Calculated properties

Within HSE06 hybrid DFT, a S$_{\mathrm{B}}$ center in tetragonal B$_2$CS (space group I$\bar{4}$2d) is found to have a (0/+1) defect level above the top of the valence band of 0.96 eV, a (0/+1) defect level below the bottom of the conduction band of 1.26 eV, a (−1/0) defect level above the top of the valence band of 1.74 eV and a (−1/0) defect level below the bottom of the conduction band of 0.48 eV.

A Mo$_{\mathrm{i}}$ center in orthorhombic ordered W$_{0.5}$Mo$_{0.5}$Se$_2$ (space group Cmm2) was studied in r2SCAN+rVV10 with HSE06 band edges, where its (+1/+2) defect level above the top of the valence band equals 0.28 eV, its (+1/+2) defect level below the bottom of the conduction band equals 1.21 eV, its (0/+1) defect level above the top of the valence band equals 1.01 eV, its (0/+1) defect level below the bottom of the conduction band equals 0.49 eV, its (−1/0) defect level above the top of the valence band equals 1.19 eV and its (−1/0) defect level below the bottom of the conduction band equals 0.30 eV.

Sr on Hf's site next to Ti on Hf's site in HfO2 (space group Pca21) was studied in HSE06 hybrid DFT, where its (−3/−2) defect level above the top of the valence band equals 4.19 eV, its (−3/−2) defect level below the bottom of the conduction band equals 1.90 eV, its (−4/−3) defect level above the top of the valence band equals 5.70 eV and its (−4/−3) defect level below the bottom of the conduction band equals 0.38 eV.

Within r2SCAN with HSE06 band edges, a K$_{\mathrm{i}}$ center in germanium-I is found to have a (0/+1) defect level above the top of the valence band of 0.76 eV and a (0/+1) defect level below the bottom of the conduction band of 0.00 eV.

Within HSE06 hybrid DFT, an O$_{\mathrm{P}}$ center in tetragonal B$_2$AsP (space group P$\bar{4}$m2) is found to have a (0/+1) defect level above the top of the valence band of 0.58 eV and a (0/+1) defect level below the bottom of the conduction band of 1.22 eV.

V$_{\mathrm{Zr}}$–Si$_{\mathrm{Zr}}$ in m-zirconium dioxide was studied in HSE06 hybrid DFT (remark: the host may rearrange around Si_Zr–v_Zr(0); Si_Zr–v_Zr(-4) may not be converged), where its (−4/0) defect level above the top of the valence band equals 1.69 eV and its (−4/0) defect level below the bottom of the conduction band equals 3.52 eV.

Within r2SCAN+rVV10 with HSE06 band edges, Hg vacancy in MgHgSe2 (space group P-4m2) (remark: further charges may be stable) is found to have a (0/+2) defect level above the top of the valence band of 0.38 eV, a (0/+2) defect level below the bottom of the conduction band of 1.13 eV, a (−2/−1) defect level above the top of the valence band of 0.89 eV and a (−2/−1) defect level below the bottom of the conduction band of 0.62 eV.

Within r2SCAN with HSE06 band edges, a F$_{\mathrm{S}}$ center in triclinic Bi$_3$In$_4$S$_{10}$ (space group P$\bar{1}$) (crystallographic site 2i, (x, y, z) = (0.38, 0.46, 0.67)) (remark: further charges may be stable) is found to have a (−1/+1) defect level above the top of the valence band of 1.47 eV and a (−1/+1) defect level below the bottom of the conduction band of 0.11 eV.

A Mg$_{\mathrm{Al}}$ center in tetragonal aluminum thiophosphate (AlPS$_4$) (space group P$\bar{4}$2c) was studied in DD-RSH-CAM, where its (0/+1) defect level above the top of the valence band equals 0.91 eV, its (0/+1) defect level below the bottom of the conduction band equals 3.84 eV, its (−1/0) defect level above the top of the valence band equals 1.19 eV and its (−1/0) defect level below the bottom of the conduction band equals 3.55 eV.

As on S's site in HfS3 (space group Cmcm) (site 8g at 0.2 0.91 0.25) was studied in DD-RSH-CAM, where its (−1/0) defect level above the top of the valence band equals 1.43 eV and its (−1/0) defect level below the bottom of the conduction band equals 0.67 eV.

Within r2SCAN with HSE06 band edges, substitutional vanadium on the Ta site in hexagonal Sr$_4$Ta$_2$O$_9$ (space group P6$_3$/m) (remark: further charges may be stable) is found to have a (−4/−2) defect level above the top of the valence band of 5.16 eV and a (−4/−2) defect level below the bottom of the conduction band of 0.73 eV.

Within r2SCAN with HSE06 band edges, a V$_{\mathrm{Y}}$ center in orthorhombic perovskite yttrium cobaltite (remark: further charges may be stable) is found to have a (0/+1) defect level above the top of the valence band of 1.64 eV and a (0/+1) defect level below the bottom of the conduction band of 1.53 eV.

Within r2SCAN with HSE06 band edges, a Co$_{\mathrm{Lu}}$ center in rhombohedral LuBi$_3$O$_6$ (space group R$\bar{3}$) (Wyckoff position 3a (0, 0, 0)) (remark: further charges may be stable; Its formation energy is below zero at every Fermi level, so either the crystal takes up this defect in bulk, or a competing phase that would limit it isn't listed) is found to have a (+1/+2) defect level above the top of the valence band of 0.52 eV, a (+1/+2) defect level below the bottom of the conduction band of 2.94 eV, a (0/+1) defect level above the top of the valence band of 0.84 eV, a (0/+1) defect level below the bottom of the conduction band of 2.62 eV, a (−1/0) defect level above the top of the valence band of 1.73 eV and a (−1/0) defect level below the bottom of the conduction band of 1.73 eV.

Within HSE06 hybrid DFT, O$_{\mathrm{i}}$–Si$_{\mathrm{Hf}}$ in ordered Hf$_{0.5}$Zr$_{0.5}$O$_2$ (space group Pc) (ordered alloy phase) (remark: some electrons of Si_Hf–O_i(-4) may be the host's own; Si_Hf–O_i(-4) may not be converged) is found to have a (−4/−2) defect level above the top of the valence band of 5.27 eV and a (−4/−2) defect level below the bottom of the conduction band of 0.32 eV.

Within DD-RSH-CAM, As on S's site in CdIn4As4S (space group R3m) is found to have a (−1/0) defect level above the top of the valence band of 0.04 eV and a (−1/0) defect level below the bottom of the conduction band of 0.52 eV.

Within r2SCAN with HSE06 band edges, a C$_{\mathrm{N}}$ center in monoclinic Ca$_3$Ga$_2$N$_4$ (space group C2/c) (Wyck. 8f, x/a = 0.12, y/b = 0.33, z/c = 0.02) is found to have a (−1/0) defect level above the top of the valence band of 1.14 eV and a (−1/0) defect level below the bottom of the conduction band of 2.04 eV.